r²SCAN predicts that tetragonal AlTh3C3 [P4/mmm] has a unit cell volume of 133.2 Å³ and a number of atoms in the cell of 7.